Calculated properties

Within r2SCAN, LaPdAu4 intermetallic (P-6m2) is found to have a plasma energy ħω_p of 4.7 eV, a square root of the mean-square Fermi velocity of 0.62 ×10⁶ m/s, a ħω_ln of 4.6 meV, a λ-weighted rms phonon frequency √⟨ω²⟩ of 7.1 meV, a λ⟨(ħω)²⟩ of 32 meV² and a median phonon energy weighted by α²F(ω)/ω of 4.5 meV.
Hf2Pd intermetallic (I4/mmm) was studied in PBEsol + SOC, where its ω_p (E ∥ a) equals 4.7 eV and its c-axis plasma frequency equals 4.5 eV.
Within PBEsol + SOC, WMo intermetallic (Cmmm) is found to have a plasma energy ħω_p of 7.8 eV, a square root of the mean-square Fermi velocity of 0.85 ×10⁶ m/s, a spin-summed Fermi-level DOS of 0.49 per eV per atom, an Eliashberg coupling constant λ of 0.34, an electron-phonon coupling parameter for transport of 0.32 and a λ_tr-weighted median phonon energy of 22 meV.
Within r2SCAN, yttrium nickel silicide (YNi2Si2) (I4/mmm) is found to have an ω_p (E ∥ a) of 4.6 eV and a c-axis plasma frequency of 5.9 eV.
Within r2SCAN, B2 ruthenium monosilicide is found to have a plasma energy ħω_p of 5.7 eV, a square root of the mean-square Fermi velocity of 1.18 ×10⁶ m/s, a spin-summed Fermi-level DOS of 0.11 per eV per atom, an Eliashberg coupling constant λ of 0.15, an electron-phonon coupling parameter for transport of 0.16 and a λ_tr-weighted median phonon energy of 17 meV.
Zr2CSb (P63/mmc) was studied in PBEsol + SOC, where its ω_p (E ∥ a) equals 5.4 eV and its c-axis plasma frequency equals 4.0 eV.
Within r2SCAN, Ag3O (P-31m) is found to have an ω_p (E ∥ a) of 1.6 eV and a c-axis plasma frequency of 2.0 eV.
ThHg2 intermetallic (P63/mmc) was studied in PBEsol + SOC, where its plasma energy ħω_p equals 2.0 eV, its square root of the mean-square Fermi velocity equals 0.31 ×10⁶ m/s, its spin-summed Fermi-level DOS equals 0.41 per eV per atom, its Eliashberg coupling constant λ equals 0.27, its electron-phonon coupling parameter for transport equals 0.30 and its λ_tr-weighted median phonon energy equals 8.7 meV.
PdPtAuIn intermetallic (Pmmm) was studied in r2SCAN, where its ω_p (E ∥ a) equals 4.5 eV, its plasma energy ħω_p in the b direction equals 3.6 eV and its c-axis plasma frequency equals 3.3 eV.
Within PBEsol + SOC, ScNi4Sn intermetallic (F-43m) is found to have a plasma energy ħω_p of 2.8 eV, a square root of the mean-square Fermi velocity of 0.25 ×10⁶ m/s, a spin-summed Fermi-level DOS of 0.65 per eV per atom, an Eliashberg coupling constant λ of 0.39, an electron-phonon coupling parameter for transport of 0.39 and a λ_tr-weighted median phonon energy of 12 meV.
Within r2SCAN, LaPdGa (Pnma) is found to have a plasma energy ħω_p of 2.7 eV, a square root of the mean-square Fermi velocity of 0.36 ×10⁶ m/s, a ħω_ln of 7.8 meV, a λ-weighted rms phonon frequency √⟨ω²⟩ of 10 meV, a λ⟨(ħω)²⟩ of 62 meV² and a median phonon energy weighted by α²F(ω)/ω of 8.2 meV.
Fe2P-type Pd2Ge was studied in r2SCAN, where its plasma energy ħω_p equals 4.9 eV, its square root of the mean-square Fermi velocity equals 0.82 ×10⁶ m/s, its spin-summed Fermi-level DOS equals 0.21 per eV per atom, its Eliashberg coupling constant λ equals 0.31, its electron-phonon coupling parameter for transport equals 0.35 and its λ_tr-weighted median phonon energy equals 8.9 meV.
Within PBEsol + SOC, AlB2-type hafnium diboride is found to have a plasma energy ħω_p of 4.5 eV, a square root of the mean-square Fermi velocity of 0.93 ×10⁶ m/s, a spin-summed Fermi-level DOS of 0.09 per eV per atom, an Eliashberg coupling constant λ of 0.12, an electron-phonon coupling parameter for transport of 0.13 and a λ_tr-weighted median phonon energy of 26 meV.
Er6Cu16Al7 intermetallic (Fm-3m) was studied in r2SCAN, where its plasma energy ħω_p equals 2.3 eV, its square root of the mean-square Fermi velocity equals 0.29 ×10⁶ m/s, its spin-summed Fermi-level DOS equals 0.39 per eV per atom, its Eliashberg coupling constant λ equals 0.29, its electron-phonon coupling parameter for transport equals 0.29 and its λ_tr-weighted median phonon energy equals 14 meV.
Mg2RhAu intermetallic (P4/mmm) was studied in PBEsol + SOC, where its plasma energy ħω_p equals 5.0 eV, its square root of the mean-square Fermi velocity equals 0.72 ×10⁶ m/s, its ħω_ln equals 12 meV, its λ-weighted rms phonon frequency √⟨ω²⟩ equals 18 meV, its λ⟨(ħω)²⟩ equals 52 meV² and its median phonon energy weighted by α²F(ω)/ω equals 9.4 meV.
CaBi2 intermetallic (Cmcm) was studied in PBEsol + SOC, where its ω_p (E ∥ a) equals 3.9 eV, its plasma energy ħω_p in the b direction equals 2.0 eV and its c-axis plasma frequency equals 3.7 eV.
Within r2SCAN, TiNb3Ga2C2 (P3m1) is found to have a plasma energy ħω_p of 3.5 eV, a square root of the mean-square Fermi velocity of 0.43 ×10⁶ m/s, a ħω_ln of 23 meV, a λ-weighted rms phonon frequency √⟨ω²⟩ of 35 meV, a λ⟨(ħω)²⟩ of 410 meV² and a median phonon energy weighted by α²F(ω)/ω of 23 meV.
Within PBEsol + SOC, LaIr3B2 (P6/mmm) is found to have an ω_p (E ∥ a) of 3.2 eV and a c-axis plasma frequency of 5.2 eV.
niobium nickel boride (NbNiB) (Cmcm) was studied in r2SCAN, where its ω_p (E ∥ a) equals 4.0 eV, its plasma energy ħω_p in the b direction equals 2.3 eV and its c-axis plasma frequency equals 3.7 eV.
lanthanum gold antimonide (LaAuSb2) (P4/nmm) was studied in r2SCAN, where its ω_p (E ∥ a) equals 5.5 eV and its c-axis plasma frequency equals 1.3 eV.
TiSi (Cmcm) was studied in r2SCAN, where its ω_p (E ∥ a) equals 2.9 eV, its plasma energy ħω_p in the b direction equals 3.0 eV and its c-axis plasma frequency equals 3.3 eV.
Within r2SCAN, V3CP (Cmcm) is found to have a plasma energy ħω_p of 3.7 eV, a square root of the mean-square Fermi velocity of 0.27 ×10⁶ m/s, a ħω_ln of 28 meV, a λ-weighted rms phonon frequency √⟨ω²⟩ of 36 meV, a λ⟨(ħω)²⟩ of 850 meV² and a median phonon energy weighted by α²F(ω)/ω of 28 meV.
thallium chromium telluride (TlCrTe2) (P-3m1) was studied in PBEsol, where its ħω_p for each spin channel equals 1.3 eV, its N(E_F) per spin equals 0.13 per eV per atom, its EPC constant λ (each spin) equals 0.39 and its transport e-ph coupling strength for each spin direction equals 0.41.
Within r2SCAN, PrZn3 intermetallic (Pnma) is found to have a plasma energy ħω_p of 3.2 eV, a square root of the mean-square Fermi velocity of 0.35 ×10⁶ m/s, a spin-summed Fermi-level DOS of 0.65 per eV per atom, an Eliashberg coupling constant λ of 0.82, an electron-phonon coupling parameter for transport of 0.85 and a λ_tr-weighted median phonon energy of 9.6 meV.